Computed values

r2SCAN+U gives LiMg₇GeV₁₅O₃₂ (P1, No. 1) a unit cell volume (Z = 1) of 595.3 Å³ and a volume per atom of 10.63 Å³.
r²SCAN gives Sc₁₁Ga₂₀ReO₄₈ (F222, No. 22) a unit cell volume (Z = 4) of 3398 Å³.
optB88-vdW predicts that AlB2-type hafnium diboride (P6/mmm, No. 191) has a unit cell volume of 29.80 Å³ and a number of formula units Z of 1.
rev-vdW-DF2 predicts that TaNbSe (P4/nmm, No. 129) has a unit cell volume of 112.6 Å³, a number of formula units Z of 2 and a volume per atom of 18.76 Å³.